Ag$_2$SnSe$_2$S [No. 36], point defect Al$_{\mathrm{Sn}}$, in the growth regime where the defect forms most readily; r²SCAN+rVV10 with HSE06 band edges; formation energy with Fermi level at valence band top (charge 0) 0.81 eV; formation energy with Fermi level at valence band top (charge -1) 1.00 eV
lanthanum iridium germanide LaIr$_2$Ge [No. 141]; r²SCAN; resistivity times mean free path along worst axis 51.3 ×10⁻¹⁶ Ω m²
La2Si2I [Imma]; r²SCAN+rVV10; mean Bader basin volume (La) 25.1 Å³; mean Bader basin volume (Si) 24.9 Å³; mean Bader basin volume (I) 46.6 Å³
B$_{15}$Si$_{85}$ glass (2.456 g/cc); r²SCAN+rVV10 (remark: a learned potential made the glass); harmonic heat capacity (100 K) 0.301 J/(g K); harmonic heat capacity (150 K) 0.471 J/(g K); harmonic heat capacity (200 K) 0.601 J/(g K); harmonic heat capacity (250 K) 0.693 J/(g K); harmonic heat capacity (300 K) 0.758 J/(g K); harmonic heat capacity (400 K) 0.839 J/(g K)
yttrium iridium silicide Y$_3$Ir$_2$Si$_4$ [No. 12]; r²SCAN; resistivity times mean free path along worst axis 38.2 ×10⁻¹⁶ Ω m²
indium sulfide In$_4$S$_3$ [No. 12]; r²SCAN; shear modulus 12 GPa; Young's modulus 31 GPa
sodium neodymium samarium telluride Na$_3$Nd$_2$SmTe$_6$ [No. 12]; r²SCAN+rVV10 shifted to the HSE06 gap (remark: 4f levels left out); calculated onset above band gap 0.98 eV; onset of direct absorption at 10 per μm 2.75 eV; direct absorption at 589 nm 0.00 per μm; efficiency of an ideal solar cell 0.5 μm thick by direct absorption 5.4 %
K3BiO4 [P-1]; a photodiode's simulation (drift-diffusion, with HSE06's gap and AMSET on r²SCAN's bands); photodiode bandwidth 0.71 GHz; bandwidth-efficiency product 0.71 GHz; saturation current density 31.8 A/cm²; quantum efficiency at 248 nm 100 %
Bi$_{15}$Po$_2$O$_{16}$Cl$_{15}$ [No. 99]; HSE06+D3; energy of formation -1.26 eV/atom
L12 Ni3Pd [Pm-3m], (111) surface, ending in Ni3Pd over Ni3Pd; r²SCAN; tensile surface stress averaged over directions 1.6 N/m
ZrTa$_4$Ru$_5$ intermetallic [No. 123]; r²SCAN; volume 16.1 Å³/atom
quartz (silica) [No. 154], As$_{\mathrm{Si}}$–Mg$_{\mathrm{Si}}$ complex; HSE06; net spin moment (charge 0) 1 μB; net spin moment (charge -1) 0 μB
C$_{13}$H$_{16}$Br$_2$Zr [No. 2]; r²SCAN+rVV10 shifted to the HSE06 gap; refractive index at long wavelengths 1.84; electronic permittivity 3.40; refractive index at 589 nm 1.90; birefringence at long wavelengths 0.053; birefringence at 589 nm 0.070; Abbe number 15
calcium lanthanum silver fluoride CaLaAgF$_6$ [No. 143], valence-band holes; r²SCAN+SOC (remark: The holes are so heavy that they may hop rather than move in bands, which the calculation assumes); Seebeck coefficient at 600 K (doping 1e+18 per cm³) 820 μV/K; Seebeck coefficient at 600 K (doping 1e+19 per cm³) 622 μV/K; Seebeck coefficient at 600 K (doping 1e+20 per cm³) 423 μV/K; Seebeck coefficient at 600 K (doping 1e+21 per cm³) 223 μV/K
yttrium chromium oxide Y$_2$CrO$_6$ [No. 121]; HSE06; calculated least direct gap 3.96 eV; calculated band gap with spin-orbit coupling 3.69 eV
Ti5Fe6Al [Immm]; r²SCAN; resistivity times mean free path along worst axis 27.7 ×10⁻¹⁶ Ω m²
La$_2$Fe$_2$Si$_2$C(100) slab [No. 12], FeSi termination above FeSi; r²SCAN; work function 4.53 eV
titanium vanadium iodide TiVI$_6$ [No. 84]; r²SCAN+U+rVV10; net moment 0.00 μB/atom
KFe2(HSeO3)(SeO3)3 [P2]; r²SCAN+U shifted to the HSE06 gap; refractive index at 589 nm (at 29° from a) 1.88; refractive index at 589 nm (at 21° from c) 1.99; refractive index at 589 nm (along b) 2.03
KPO$_2$NH [No. 148]; r²SCAN; electron density of states mass 0.51 m_e; effective density of conduction states at 300 K 9.3e+18 per cm³; distance to the next conduction band 1.23 eV; hole mass 29 m_e; hole density of states mass 24 m_e; effective density of valence states at 300 K 3e+21 per cm³
Ga$_7$BN$_8$ [No. 8], point defect Ga$_{\mathrm{N}}$, 4b site (0.08, 0.28, 0.53); r²SCAN with HSE06 band edges (remark: further charges may be stable); emission width at 300 K (hole capture at charge +1) 0.54 eV
AgPd2S3 [P-3m1]; r²SCAN; vibrational free energy (50 K) 36 meV/atom; vibrational free energy (100 K) 32 meV/atom; vibrational free energy (200 K) 14 meV/atom; vibrational free energy (298 K) -14 meV/atom; vibrational free energy (600 K) -141 meV/atom; vibrational free energy (1000 K) -370 meV/atom
La$_2$Pd$_5$Zn$_4$ intermetallic [No. 69]; r²SCAN; width of hyperbolic range 0.00 eV; mean interband ε2 from 800 to 2500 nm 40
BaRhGa$_6$ intermetallic [No. 123]; r²SCAN; wavelength (dip in reflectance) 460 nm; reflectance (dip in reflectance) 50 %
Ca2Ni4RhGe3 [P-4m2]; r²SCAN; states at the Fermi level 0.80 per eV per atom
α-tetraphosphorus pentasulfide; r²SCAN+rVV10; shear modulus 8 GPa; Young's modulus 19 GPa
GdPaTe4 [Imm2]; r²SCAN+rVV10; calculated band gap with spin-orbit coupling 0.00 eV
MoAg$_3$ intermetallic [No. 47]; r²SCAN; energy of formation 0.50 eV/atom
Ba2LaRuO6 [C2/m], at 300 K; r²SCAN; lattice thermal conductivity 1.7 W/(m K); isotopically pure lattice thermal conductivity 1.7 W/(m K); lattice thermal conductivity in 100 nm grains 1.5 W/(m K); lattice thermal diffusivity 0.75 mm²/s; isochoric heat capacity 2.22 MJ/(m³ K); heat capacity weighted anharmonic linewidth percent of frequency 4.1
RbLi2SbBr6 [R-3, #148], -1.6% isotropic strain within the (0001) plane; vdW-DF-cx; lowest optical phonon at the zone centre (negative if imaginary) 41.12 cm⁻¹
MgHgSn2P4 [I-4], holes; HSE06+SOC; Seebeck coefficient at 300 K (doping 1e+18 per cm³) 517 μV/K; Seebeck coefficient at 300 K (doping 1e+19 per cm³) 324 μV/K; Seebeck coefficient at 300 K (doping 1e+20 per cm³) 155 μV/K; Seebeck coefficient at 300 K (doping 1e+21 per cm³) 52 μV/K
scheelite-type calcium selenate(101) slab, Ca termination above O, from the bulk band edges; HSE06; surface ionization energy 7.70 eV